Computed values

r2SCAN+rVV10 gives CaHgUBr6 in P-31c an effective mass of conduction electrons within the a–b plane of 13 m0 and an electron m* (∥ c) of 16 m0. r²SCAN gives K2Np3VO12 in C2/m an electron m* at 9° relative to the c axis of 1.6 m0, a m_e* along b of 4.0 m0 and an electron effective mass at 9° from the normal to the bc plane of 4.3 m0. r2SCAN+rVV10 predicts that Ba3LaLuS6 in R-3c has an effective mass of conduction electrons within the a–b plane of 4.7 m0 and an electron m* (∥ c) of 0.49 m0. r²SCAN gives Hf2ZrNi4Sb4 in I-42m an effective mass of conduction electrons within the a–b plane of 1.4 m0 and an electron m* (∥ c) of 0.48 m0. r2SCAN+rVV10 gives Cs2Na2P2Se6 in C2/m a m_e* along b of 0.33 m0, an effective mass m_n* for electrons 3° away from the a axis of 0.46 m0 and an electron effective mass along a direction 3° from the reciprocal axis c* of 2.2 m0. r²SCAN gives Tl2CdZnF6 in P4/mmm an effective mass of conduction electrons within the a–b plane of 0.72 m0 and an electron m* (∥ c) of 0.35 m0. r²SCAN predicts that SrCa2IrO5 in Immm has an electron effective mass along a of 0.32 m0. r2SCAN+rVV10 gives Rb2KIrCl6 in P-3m1 an effective mass of conduction electrons within the a–b plane of 1.0 m0 and an electron m* (∥ c) of 9.1 m0. r2SCAN+U predicts that Ra3Fe2O8 in R-3m has an effective mass of conduction electrons within the a–b plane of 2.0 m0 and an electron m* (∥ c) of 15 m0. r²SCAN gives Na4TcO5 in P-1 an effective mass m_n* for electrons 16° away from the a axis of 5.5 m0 and an electron effective mass m_e* (5° off the b-axis) of 33 m0. r²SCAN predicts that CuInHfSe2S in Cmcm has an electron effective mass along a of 0.24 m0, an electron m* (∥ c) of 1.2 m0 and a m_e* along b of 2.0 m0. r2SCAN+rVV10 predicts that TlAgPu2Br8 in P2/m has an electron effective mass along [10−1] of 42 m0. r²SCAN gives CaAsP in Cc a m_e* along b of 0.33 m0, an electron m* at 2° relative to the c axis of 0.52 m0 and an electron effective mass at 2° from the normal to the bc plane of 0.88 m0. r2SCAN+rVV10 predicts that CsAg3Se2 in P-3m1 has an effective mass of conduction electrons within the a–b plane of 0.45 m0 and an electron m* (∥ c) of 0.42 m0. r2SCAN+rVV10 predicts that CsLiAgCl3 in Cmcm has an electron effective mass along a of 0.41 m0, an electron m* (∥ c) of 0.45 m0 and a m_e* along b of 0.47 m0. r2SCAN+rVV10 gives AgNb2PS10 in C2/c a m_e* along b of 0.73 m0, an electron m* (∥ c) of 1.2 m0 and an effective mass of electrons normal to the (100) plane of 25 m0. r2SCAN+rVV10 gives C14H13NO6 in P-1 an electron effective mass m_e* (7° off the b-axis) of 30 m0 and an electron effective mass along a direction 7° from the reciprocal axis c* of 33 m0. r2SCAN+rVV10 predicts that Na3PmBi2Te6 in C2/m has an electron effective mass along a of 0.38 m0, a m_e* along b of 0.54 m0 and an effective mass of electrons along the ab-plane normal of 1.0 m0. r²SCAN gives potassium diuranate in P2_1/c a m_e* along b of 3.5 m0 and an electron m* (∥ c) of 4.1 m0. r2SCAN+U gives CsCeCr2O8 in C2/m a m_e* along b of 2.0 m0, an electron effective mass at 2° from the normal to the bc plane of 2.3 m0 and an electron m* at 2° relative to the c axis of 8.6 m0. r²SCAN gives La5As2O10Br in C2/m an electron effective mass along a direction 4° from the reciprocal axis c* of 0.91 m0, a m_e* along b of 1.1 m0 and an effective mass m_n* for electrons 4° away from the a axis of 1.3 m0. r2SCAN+rVV10 predicts that C7H5O2Cl in P-1 has an effective mass of electrons (6° from the normal to the a–c plane) of 2.4 m0, an effective mass m_n* for electrons 16° away from the a axis of 3.6 m0 and an electron effective mass along a direction 18° from the reciprocal axis c* of 17 m0. r2SCAN+U predicts that CoV3(PO4)6 in P1 has an electron effective mass at 16° from the normal to the bc plane of 9.6 m0, an electron m* at 21° relative to [011] of 10 m0 and an electron m* at 16° relative to [11−1] of 11 m0. r2SCAN+rVV10 gives Pb3Te2At2 in C2/m a m_e* along b of 0.19 m0, an electron m* at 12° relative to [101] of 0.20 m0 and an electron m* at 23° relative to [10−1] of 0.41 m0.